First-principles data

double perovskite Eu2MgIrO6 / r²SCAN / shear modulus 68.4 GPa / Young's modulus 180 GPa / Poisson ratio 0.32 / density 8.61 g/cm³ / hydrostatic bulk modulus 162 GPa / universal anisotropy index 0.19
BaCa2Sb2 in P-3m1, trigonal, electrons / r2SCAN + SOC / Seebeck coefficient at 900 K (doping 1e+18 per cm³) -671 μV/K / Seebeck coefficient at 900 K (doping 1e+19 per cm³) -474 μV/K / Seebeck coefficient at 900 K (doping 1e+20 per cm³) -279 μV/K / Seebeck coefficient at 900 K (doping 1e+21 per cm³) -104 μV/K
CsKCl6 in P2/m, monoclinic / r2SCAN+rVV10 shifted to the HSE06 gap / computed onset above band gap 0.10 eV / onset of direct absorption at 10 per μm 3.87 eV / direct absorption at 589 nm 0.00 per μm / efficiency of an ideal solar cell 0.5 μm thick by direct absorption 0.4 %
C3H14FGe2InN2O7 in P-1, triclinic / r2SCAN+rVV10 / electrons per atom (filled shells, C 2p) 3.0 / band centre from the valence band top (filled shells, C 2p) -3.79 eV / electrons per atom (filled shells, O 2p) 5.0 / band centre from the valence band top (filled shells, O 2p) -2.30 eV / electrons per atom (filled shells, F 2p) 5.6 / band centre from the valence band top (filled shells, F 2p) -3.84 eV
monoclinic BeP2(11-1) on top of trigonal HfS2(0001) / r2SCAN+rVV10 / work of separation 0.30 J/m² / shortest distance across 2.24 Å / interface dipole -0.44 eV
RbCdGeAs2 in P-1, triclinic / r2SCAN+rVV10 / energy above hull 0.0 meV/atom / cohesive energy 2.87 eV/atom / density 5.12 g/cm³
Ca3MgCu2 in P4/mmm, tetragonal, -1% biaxial strain in the (100) plane / HSE06 / computed band gap 0.0 eV
RbAlC2O6 in R-3, Ge substituting for Al, 1 in 4 / r²SCAN / substitution energy 6.4 eV
BaPtF in R-3m, rhombohedral, at 300 K / r²SCAN / median speed (heat carriers along the worst direction) 1.4 km/s / median lifetime (heat carriers along the worst direction) 39 ps
Ba2NiF6, (0001) film, about 9 Å thick (on the ordered crystal's own axes) / HISS / net magnetic moment 0.2 μB/atom
SrZnIn6 in P4/mmm, tetragonal / r²SCAN / computed band gap 0.0 eV
Pt3Ag in Cmmm, orthorhombic / r²SCAN / formation energy 0.0 eV/atom
CsYUSe5 in Cmcm, orthorhombic / r2SCAN+rVV10 / volume 30 Å³/atom
TaPtS4 in P2/m, at 0.5 GPa / r2SCAN+D3(BJ) / density of states within about 0.2 eV of the Fermi level 0.530 states/eV per atom
MnFe4SiB2 in I4/mcm, tetragonal, at 600 K / r²SCAN / cubic forces at classical thermal displacements percent of harmonic 19 / four phonon percent of heat carrying phonons scattering 9 / tunnelling percent of conductivity 5
cubic TaN(100) on top of ferroelectric orthorhombic HfO2(100) / r2SCAN+rVV10 / shortest distance across 2.08 Å / interface dipole -1.09 eV